DFT-r2SCAN gives GaAlLa$_2$O$_6$ (R$\bar{3}$, no. 148) a lowest zone-center optical phonon frequency (negative if imaginary) of 40.59 1/cm.
DFT-PBEsol gives hafnium monosulfide (P6$_3$/mmc, no. 194) a lowest zone-center optical phonon frequency (negative if imaginary) of 126.3 1/cm.
DFT-r2SCAN gives NbRh5 (Cmmm) (+2.4% biaxial strain in the (001) plane, other dimensions held) a lowest zone-center optical phonon frequency (negative if imaginary) of 123.2 1/cm.
DFT-PBEsol gives AlGa$_2$InAs$_4$ (R3m, no. 160) (lattice fixed to that of InGa$_2$AlP$_4$) a lowest zone-center optical phonon frequency (negative if imaginary) of 27.87 1/cm.
DFT-r2SCAN predicts that Ga$_4$SrBa$_3$Si$_4$ (P$\bar{6}$m2, no. 187) (uniaxial strain ε = -2.25% along [0001]) has a lowest zone-center optical phonon frequency (negative if imaginary) of -29.93 1/cm.
DFT-HSE06 gives W$_5$Mo$_4$ (P$\bar{3}$m1, no. 164) a lowest zone-center optical phonon frequency (negative if imaginary) of 125.7 1/cm.
DFT-r2SCAN gives Al$_2$HfSi (I4/mmm, no. 139) a lowest zone-center optical phonon frequency (negative if imaginary) of 126.8 1/cm, an ab-plane electron-phonon resistivity at 300 K of 23.19 uOhm cm, a ρ$_{ph}$(300 K) along c of 16.86 uOhm cm, an EPC constant λ of 0.542 and an electron mean free path λ (300 K) of 6.896 nm.
DFT-PBEsol gives Al$_4$GaInSb$_6$ (P3m1, no. 156) a lowest zone-center optical phonon frequency (negative if imaginary) of 26.23 1/cm, a mean phonon thermal conductivity κ$_{ph}$ at a temperature of 300 K of 12.17 W/(m·K), an in-plane (⊥ c) lattice thermal conductivity at 300 K of 14.32 W/(m·K) and a κ$_l$,avg (300 K, no isotope scattering) of 12.31 W/(m·K).
B3LYP+SOC predicts that ZnAl2SiP4 (I-42m) (on the lattice of ZnGa2SiP4) has a lowest zone-center optical phonon frequency (negative if imaginary) of 130.5 1/cm.
rVV10 gives Zn$_2$Pb$_3$Se$_5$ (R3m, no. 160) ((0001) in-plane biaxial strain of +1%) a lowest zone-center optical phonon frequency (negative if imaginary) of 18.52 1/cm.
DFT-PBEsol gives W$_3$Al$_2$Ta (P4/mmm, no. 123) a lowest zone-center optical phonon frequency (negative if imaginary) of 100.6 1/cm.
DFT-PBEsol gives Ni$_4$Nb (I4/m, no. 87) a lowest zone-center optical phonon frequency (negative if imaginary) of 184.6 1/cm, an ab-plane electron-phonon resistivity at 300 K of 41.24 uOhm cm, a ρ$_{ph}$(300 K) along c of 44.63 uOhm cm, an EPC constant λ of 0.364 and an electron mean free path λ (300 K) of 3.483 nm.
DFT-r2SCAN predicts that Si$_2$CN$_4$ (Aea2, no. 41) ([100] axis strained by +2.4%, remaining dimensions unchanged) has a lowest zone-center optical phonon frequency (negative if imaginary) of 113.7 1/cm.
EAM (force field) predicts that Cu3Ni2 (C2/m) (on the lattice of Mo3Ni2) has a lowest zone-center optical phonon frequency (negative if imaginary) of 53.92 1/cm.
DFT-PBEsol predicts that Nb$_3$Ta$_2$TiN$_6$ (P3m1, no. 156) has a lowest zone-center optical phonon frequency (negative if imaginary) of 73.77 1/cm, an ab-plane electron-phonon resistivity at 300 K of 29.03 uOhm cm, a ρ$_{ph}$(300 K) along c of 99.52 uOhm cm, an EPC constant λ of 0.226 and an electron mean free path λ (300 K) of 10.37 nm.
DFT-r2SCAN predicts that PtTi$_2$HfS$_8$ (C2/m, no. 12) has a lowest zone-center optical phonon frequency (negative if imaginary) of -129.8 1/cm.
r²SCAN+D3(BJ) gives Pt$_2$Ta$_2$HfS$_{10}$ (C2/m, no. 12) ((100) biaxial strain, ε$_∥$ = +1.5%, ε$_⊥$ = 0) a lowest zone-center optical phonon frequency (negative if imaginary) of 43.67 1/cm.
DFT-r2SCAN predicts that Al$_2$GaP$_2$Sb (I$\bar{4}$m2, no. 119) has a lowest zone-center optical phonon frequency (negative if imaginary) of 87.95 1/cm, a mean phonon thermal conductivity κ$_{ph}$ at a temperature of 300 K of 30.21 W/(m·K), an in-plane (⊥ c) lattice thermal conductivity at 300 K of 35.01 W/(m·K) and a κ$_l$,avg (300 K, no isotope scattering) of 31.20 W/(m·K).
PBEsol+D3 gives CsRbTe (P4/nmm, no. 129) a lowest zone-center optical phonon frequency (negative if imaginary) of 26.32 1/cm.
DFT-HSE06 gives HfCaNa$_2$Te$_4$ (P2/m, no. 10) a lowest zone-center optical phonon frequency (negative if imaginary) of 47.33 1/cm.
DFT-r2SCAN gives Pt$_2$NaTe$_3$ (R$\bar{3}$m, no. 166) a lowest zone-center optical phonon frequency (negative if imaginary) of 51.07 1/cm.
DFT-HSE06 gives Au$_2$Pt$_4$CdMg$_5$ (I4/mmm, no. 139) a lowest zone-center optical phonon frequency (negative if imaginary) of 60.46 1/cm.
DFT-PBEsol gives InPd$_9$Sb$_2$ (P$\bar{3}$m1, no. 164) (lattice fixed to that of Ni$_9$InSb$_2$) a lowest zone-center optical phonon frequency (negative if imaginary) of 111.0 1/cm.
MACE-MPA-0 (machine-learned potential) predicts that RhVSb (F$\bar{4}$3m, no. 216) has a lowest zone-center optical phonon frequency (negative if imaginary) of 144.9 1/cm.
rVV10 predicts that carbon dioxide phase III has a lowest zone-center optical phonon frequency (negative if imaginary) of 59.76 1/cm.
DFT-PBEsol gives Ti$_2$MgSrN$_4$ (P4mm, no. 99) a lowest zone-center optical phonon frequency (negative if imaginary) of -195.3 1/cm.
DFT-HSE06 predicts that CuPtMg$_2$ (P4/mmm, no. 123) has a lowest zone-center optical phonon frequency (negative if imaginary) of -41.36 1/cm.
MACE-MPA-0 (machine-learned potential) predicts that Mn3GaN (Pm-3m) has a lowest zone-center optical phonon frequency (negative if imaginary) of 119.7 1/cm.
Measurements on CdSiP2 (I-42d) find a thermal conductivity of 13.6 W/(m K) (chalcopyrite, single crystal). DFT-PBEsol predicts that cadmium silicon phosphide chalcopyrite has a lowest zone-center optical phonon frequency (negative if imaginary) of 63.93 1/cm, a mean phonon thermal conductivity κ$_{ph}$ at a temperature of 300 K of 12.51 W/(m·K), an in-plane (⊥ c) lattice thermal conductivity at 300 K of 12.67 W/(m·K) and a κ$_l$,avg (300 K, no isotope scattering) of 12.90 W/(m·K).
DFT-PBEsol gives KFrF$_2$ (R$\bar{3}$m, no. 166) ((0001) in-plane biaxial strain of -1.2%) a lowest zone-center optical phonon frequency (negative if imaginary) of 63.83 1/cm, an average ε$_∞$ of 2.428, a polarization-averaged long-wavelength refractive index of 1.558 and a linear birefringence (e-ray index minus o-ray index) of -0.039.
PET-OMAD-S (machine-learned potential) gives CdPb$_6$S$_7$ (I4/mmm, no. 139) a lowest zone-center optical phonon frequency (negative if imaginary) of -53.63 1/cm.
DFT-PBEsol gives Ga$_5$RhSc (P4/mmm, no. 123) a lowest zone-center optical phonon frequency (negative if imaginary) of 91.62 1/cm, an ab-plane electron-phonon resistivity at 300 K of 14.85 uOhm cm, a ρ$_{ph}$(300 K) along c of 21.56 uOhm cm, an EPC constant λ of 0.370 and an electron mean free path λ (300 K) of 9.090 nm.